With r2SCAN, we obtain for Sc2AlGaN4 (R3m) a min. optical phonon freq. at Γ (imag. as negative) of 116.4 cm^-1, a relative permittivity ε_r (electronic contribution, averaged over directions) of 7.860 and a polarization-averaged long-wavelength refractive index of 2.804.